| Crystal | Space group | Functional | Result |
|---|---|---|---|
| IrZn4 | C2/c | r2SCAN meta-GGA | energy above hull 0.0 meV/atom; cohesive energy 2.85 eV/atom; states at Fermi level 0.33 per eV per atom; unenhanced Sommerfeld coefficient 3.95 mJ/(mol K²); density 10.95 g/cm³; formation energy with spin-orbit coupling -0.242 eV/atom |
| La2Ni4Al3 | Cmce | r2SCAN meta-GGA | energy above hull 92 meV/atom; cohesive energy 4.60 eV/atom; states at Fermi level 0.73 per eV per atom; unenhanced Sommerfeld coefficient 15.57 mJ/(mol K²); density 6.48 g/cm³ |